VCrO3 [R32, no. 155] (start: r²SCAN) was studied in spin-polarised G0W0@r²SCAN (with PBEsol+U's spin-orbit coupling added), where its splitting of the conduction edge between the spins by G0W0 from r2SCAN with spin-orbit coupling equals 0.00 eV and its margin from the conduction edge up to the lowest empty d level by G0W0 from r2SCAN with spin-orbit coupling equals 0.00 eV.